DFT results

| formula | space group | method | calculated least direct gap [eV] |
|---|---|---|---|
| Li2SnSe3 | Cc | hybrid DFT (HSE06) | 2.21 |
| KAsH2 | C2 | hybrid DFT (HSE06) | 2.95 |